Simulation summary

Task: estimate the r2SCAN+rVV10 result for Nb₃I₇Cl [No. 156].
Answer: average QTAIM atomic volume of Nb 15.5 Å^3, average QTAIM atomic volume of I 38.7 Å^3 and average QTAIM atomic volume of Cl 24.3 Å^3

Q: What does r2SCAN with HSE06 band edges give for a Ni substitutional on Y in B1 YN (at the chemical potential limit most favorable to the defect)?
A: The midgap formation energy is 3.63 eV.

Task: estimate the r2SCAN result for Pd₅SiSb [No. 123] (remark: metallic, and in good metals electrons carry most of the heat).
Answer: B/G ratio 3.20, longitudinal elastic wave velocity (vl) 4.81 km s⁻¹, transverse sound velocity 2.26 km s⁻¹, average sound speed v_avg 2.54 km s⁻¹, θ_Debye 302 K and κL,min 0.83 W m-1 K-1

Q: What does PBEsol+SOC give for HfIr [P4/mmm] (on the lattice of NbIr)?
A: The lowest zone-center optical phonon frequency (negative if imaginary) is 128.8 cm^-1.

Q: What does HSE06 give for Be₂Ge₂AsP₃ [No. 5]?
A: The calculated smallest direct band-gap energy Eg,dir is 1.80 eV, the calculated band-gap energy (incl. SOC) is 1.41 eV, the ρ is 3.83 g/cm^3 and the energy relative to competing phases is 4 meV/atom.

Task: estimate the r2SCAN result for Zr6MnAl2 [P-62m] (remark: metallic, and in good metals electrons carry most of the heat).
Answer: B/G ratio 1.92, longitudinal elastic wave velocity (vl) 5.06 km s⁻¹, transverse sound velocity 2.81 km s⁻¹, average sound speed v_avg 3.13 km s⁻¹, θ_Debye 339 K and κL,min 0.79 W m-1 K-1

Q: What does r2SCAN give for Mo₂CoNi [No. 25]?
A: The Mo–Ni nearest-neighbor distance is 2.59 Å and the Mo–Co nearest-neighbor distance is 2.60 Å.

Task: estimate the r2SCAN result for Li2Pb2CuB4O10 [C2/c].
Answer: V/N 12.1 Å3/atom